First-principles data

Calculations on cubic CuSn2 (Fm-3m) with r²SCAN (remark: metallic, and in good metals electrons carry most of the heat) yield a carrier thermal conductivity at 300 K according to the Wiedemann–Franz law of 96 W/(m·K), a bulk modulus divided by modulus of rigidity of 5.74, a P-wave velocity V_P of 3.44 km s⁻¹, a transverse sound velocity of 1.29 km s⁻¹, an average speed of sound of 1.47 km s⁻¹, a Debye characteristic temperature of 156 K and a minimum lattice thermal conductivity of 0.43 W/(m·K).